Simulation summary

r²SCAN+U+rVV10 predicts that VCrI3Cl [C2/c, no. 15] has a density ρ of 4.69 g/cc.